Formula; Symmetry; System; Theory; Remark; Result
CaLaIn6; P4/mmm, tetragonal; -; DFT (r2SCAN); -; "unscreened free-electron (Drude) plasma energy 5.92 eV; smallest principal Drude plasma energy ħω_p 5.85 eV; lowest-energy plasmon 11.66 eV; −ε′/ε″ (633 nm) 1.2; absorptance averaged over the solar spectrum in the opaque limit 24 %; visible light transmittance of a 10 nm film 22 %"
monoclinic AlNbO4; -; vanadium-for-Nb substitution; r2SCAN with HSE06 band edges; -; "donor level (+/0) above E_v 0.86 eV; donor level (+/0) below E_c 4.25 eV; acceptor level (0/-) above E_v 3.59 eV; acceptor level (0/-) below E_c 1.53 eV"
CuAlSiSe4; I-4, tetragonal; -; DFT (r2SCAN); -; "principal EFG component V_zz at the Cu site 0.81 ×10²¹ V/m²; Cu quadrupolar asymmetry parameter η_Q 0.00; unsigned quadrupole coupling constant (QCC) of Cu 4.30 MHz; highest Cu NQR frequency 2.15 MHz; principal EFG component V_zz at the Al site 0.093 ×10²¹ V/m²; Al quadrupolar asymmetry parameter η_Q 0.00"
orthorhombic perovskite BaZrS3; -; p-type conduction; r2SCAN with spin–orbit coupling; The undoped crystal's own electrons and holes change the coefficient by 10 μV/K or more up to 10¹⁸ per cm³ at 900 K, and the second set's often at heavier doping and lower temperature too. Those values hang on the gap, and on giving electrons and holes the same relaxation time. r2SCAN usually makes a gap too narrow. HSE06 gives these bands a gap of 1.75 eV; "highest power factor normalised by the relaxation time at 300 K 21 ×10¹⁰ W/(m K² s); highest power factor normalised by the relaxation time at 600 K 40 ×10¹⁰ W/(m K² s); highest power factor normalised by the relaxation time at 900 K 50 ×10¹⁰ W/(m K² s)"
TiNbAlN; P-6m2, hexagonal; (11-20) surface, 7.5-Å-thick slab; hybrid DFT (HSE06); -; DOS near E_F (about ±0.2 eV) 0.492 states/eV per atom
TlPb2AlF8; P-1, triclinic; -; DFT (r2SCAN); -; average volume per atom 15.8 Å^3/atom
Sc4Ir2CuZn; R-3m, rhombohedral; -; DFT (r2SCAN); -; DOS at E_F 0.60 per eV per atom
Fe6AlGe; P4/mmm, tetragonal; -; DFT-PBEsol; -; "electrical resistivity along the a axis at 300 K 18 micro-ohm cm; ρ_c(300 K) 18 micro-ohm cm"
Ca3IrSi3; Cmcm, orthorhombic; -; DFT (r2SCAN); -; K_0 79 GPa
Zr4IrC2; Cmcm, orthorhombic; -; DFT (r2SCAN); -; "interband imaginary permittivity ε″ at 0.5 eV 71; interband imaginary permittivity ε″ at 0.75 eV 59; interband imaginary permittivity ε″ at 1 eV 37; interband imaginary permittivity ε″ at 1.25 eV 26; interband imaginary permittivity ε″ at 1.5 eV 23; interband imaginary permittivity ε″ at 2 eV 15"
RuPtCuAl; F-43m, cubic; -; DFT (r2SCAN); -; "minimum optical phonon frequency ω_min at the Γ point (imaginary modes negative) 161.9 cm^-1; λ_e-ph 0.350; conduction-electron mean free path at 300 K 6.562 nm"
Li4BeF6; Cc, monoclinic; -; DFT (r2SCAN); -; E_form -3.23 eV per atom
CsSmS2; R-3m, rhombohedral; temp. 300 K; r2SCAN+rVV10; -; "κ_L along a 4.0 W m⁻¹ K⁻¹; κ_L along b 4.0 W m⁻¹ K⁻¹; κ_L along c 2.7 W m⁻¹ K⁻¹"
Nb6GeSb; Pm-3, cubic; -; DFT (r2SCAN); -; "unscreened free-electron (Drude) plasma energy 3.06 eV; lowest-energy plasmon 20.50 eV; absorptance averaged over the solar spectrum in the opaque limit 39 %; visible light transmittance of a 10 nm film 17 %; average interband dielectric loss factor ε″ over the 800–2500 nm band 48"
In2Sn7; P-31m, trigonal; -; vdW-DF-cx; -; DOS near E_F (about ±0.2 eV) 0.442 states/eV per atom
(In2O3)0.481(ZnO)0.519 glass; -; -; r2SCAN+rVV10; "a learned potential made the glass; this method failed its lab check; its conductivities tend to be low"; harmonic (Allen-Feldman) thermal conductivity at 600 K 0.910 W m⁻¹ K⁻¹
chalcostibite CuSbS2; Pnma, orthorhombic; interstitial Cu (Cu_i); hybrid DFT (HSE06); -; "transition level (+/-) above E_v 1.16 eV; transition level (+/-) below E_c 0.46 eV"
RbCuCl3; C2/c, monoclinic; temp. 300 K; r2SCAN+rVV10; -; "Λ_median of heat-carrying phonons 7.1 nm; median group velocity of heat-carrying phonons 1.7 km s⁻¹; median relaxation time τ of the heat carriers 3.8 ps"
LaGaSi; P6_3/mmc, hexagonal; -; DFT (r2SCAN); -; "interband imaginary permittivity ε″ at 0.5 eV 53; interband imaginary permittivity ε″ at 0.75 eV 42; interband imaginary permittivity ε″ at 1 eV 35; interband imaginary permittivity ε″ at 1.25 eV 31; interband imaginary permittivity ε″ at 1.5 eV 32; interband imaginary permittivity ε″ at 2 eV 15"
Ta2NiSe7; C2/m, monoclinic; -; r2SCAN with spin–orbit coupling; The undoped crystal's own electrons and holes change the coefficient by 10 μV/K or more up to 10²⁰ per cm³ at 300 K, up to 10²¹ at 600 K and up to 10²¹ at 900 K, and the second set's often at heavier doping and lower temperature too. Those values, of which some even have their sign reversed, hang on the overlap, and on giving electrons and holes the same relaxation time. r2SCAN can close a real gap. HSE06 gives these bands no gap; "intrinsic electron or hole concentration at 300 K 2.4e+20 per cm³; intrinsic electron or hole concentration at 600 K 2.9e+20 per cm³; intrinsic electron or hole concentration at 900 K 3.6e+20 per cm³"
SrNH; Pnma, orthorhombic; mobile electrons; HSE06 with spin–orbit coupling; -; "Seebeck coefficient S at T = 900 K and doping concentration 1e+18 cm⁻³ -676 uV/K; Seebeck coefficient S at T = 900 K and doping concentration 1e+19 cm⁻³ -478 uV/K; Seebeck coefficient S at T = 900 K and doping concentration 1e+20 cm⁻³ -284 uV/K; Seebeck coefficient S at T = 900 K and doping concentration 1e+21 cm⁻³ -116 uV/K"
Ca2GaSbO6; P2_1/c, monoclinic; -; DFT (r2SCAN); -; "convex hull distance ΔE_hull 0.0 meV per atom; E_coh per atom 5.15 eV per atom; crystal density 5.33 g cm⁻³; DFT+SOC formation energy -2.484 eV per atom"
Al2SnGeO7; Cm, monoclinic; -; SG4; -; direction-averaged hole mass m_h (harmonic mean) 2.810 mₑ
Zn3BiI3; Pm, monoclinic; -; r2SCAN+D3(BJ)-ATM; -; direction-averaged hole mass m_h (harmonic mean) 0.159 mₑ